compound	space group	functional	wavelength (dip in reflectance) [nm]	reflectance (dip in reflectance) [%]
Zr₈C₃ON₄	R3̄m	DFT-r2SCAN	430	17
PdVZr₂	P4/mmm	DFT-r2SCAN	440	47
NbZrO₄	I4₁md	DFT-r2SCAN	710	6
IrRhBaGe₂	I4̄m2	DFT-r2SCAN	410	40
PrCoSi	P4/nmm	DFT-r2SCAN	440	37
NbTiGe	I4/mmm	DFT-r2SCAN	440	43
CoTeSe	P3m1	r2SCAN+rVV10	700	47